Computed values

Ni4V3P4 (Pm) | r2SCAN meta-GGA | mean Bader basin volume (V) 9.4 Å³ | mean Bader basin volume (Ni) 10.9 Å³ | mean Bader basin volume (P) 16.0 Å³
LaCoC (P21/c) | r2SCAN meta-GGA | mean Bader basin volume (La) 21.4 Å³ | mean Bader basin volume (Co) 13.1 Å³ | mean Bader basin volume (C) 12.2 Å³
Ni3Sr2Si2 (Pmma) | r2SCAN meta-GGA | mean Bader basin volume (Sr) 20.1 Å³ | mean Bader basin volume (Ni) 15.8 Å³ | mean Bader basin volume (Si) 22.8 Å³
UBi3Na3S8 (R-3m) | r2SCAN+rVV10 | mean Bader basin volume (Na) 9.4 Å³ | mean Bader basin volume (Bi) 21.8 Å³ | mean Bader basin volume (U) 19.5 Å³ | mean Bader basin volume (S) 32.5 Å³
Sn4Ag3MgSr2 (P-4m2) | r2SCAN meta-GGA | mean Bader basin volume (Sr) 21.0 Å³ | mean Bader basin volume (Mg) 7.6 Å³ | mean Bader basin volume (Ag) 26.0 Å³ | mean Bader basin volume (Sn) 32.8 Å³
Nb3PoCl7 (P6_3mc) | r2SCAN+rVV10 | mean Bader basin volume (Nb) 13.8 Å³ | mean Bader basin volume (Po) 38.1 Å³ | mean Bader basin volume (Cl) 27.3 Å³
Ni5CoSc6 (Cmmm) | r2SCAN meta-GGA | mean Bader basin volume (Sc) 10.8 Å³ | mean Bader basin volume (Co) 20.1 Å³ | mean Bader basin volume (Ni) 20.5 Å³
IrRuTi2 (P4/mmm) | r2SCAN meta-GGA | mean Bader basin volume (Ti) 9.0 Å³ | mean Bader basin volume (Ru) 19.0 Å³ | mean Bader basin volume (Ir) 21.6 Å³
Ta2Bi2BaO9 (Cmc2_1) | r2SCAN meta-GGA | mean Bader basin volume (Ba) 20.0 Å³ | mean Bader basin volume (Bi) 20.0 Å³ | mean Bader basin volume (Ta) 9.1 Å³ | mean Bader basin volume (O) 13.5 Å³
Li5SbSe4 (Immm) | r2SCAN meta-GGA | mean Bader basin volume (Li) 4.0 Å³ | mean Bader basin volume (Sb) 22.0 Å³ | mean Bader basin volume (Se) 42.7 Å³
TiNa2PoO6 (R3) | r2SCAN meta-GGA | mean Bader basin volume (Na) 8.4 Å³ | mean Bader basin volume (Ti) 7.1 Å³ | mean Bader basin volume (Po) 12.3 Å³ | mean Bader basin volume (O) 15.8 Å³
Au5SnSb2 (P21/m) | r2SCAN meta-GGA | mean Bader basin volume (Au) 22.8 Å³ | mean Bader basin volume (Sn) 20.5 Å³ | mean Bader basin volume (Sb) 22.2 Å³
TaAlO4 (I4_1md) | r2SCAN meta-GGA | mean Bader basin volume (Al) 3.3 Å³ | mean Bader basin volume (Ta) 8.8 Å³ | mean Bader basin volume (O) 12.4 Å³
FeSb3(PO4)6 (R3) | r2SCAN+U | mean Bader basin volume (Fe) 7.3 Å³ | mean Bader basin volume (Sb) 8.4 Å³ | mean Bader basin volume (P) 2.7 Å³ | mean Bader basin volume (O) 15.8 Å³
LaRb2CsF6 (C2/m) | r2SCAN meta-GGA | mean Bader basin volume (Cs) 37.5 Å³ | mean Bader basin volume (Rb) 28.8 Å³ | mean Bader basin volume (La) 19.4 Å³ | mean Bader basin volume (F) 19.8 Å³
KCrS2O8 (P-3) | r2SCAN+U | mean Bader basin volume (K) 20.3 Å³ | mean Bader basin volume (Cr) 7.6 Å³ | mean Bader basin volume (S) 3.5 Å³ | mean Bader basin volume (O) 15.1 Å³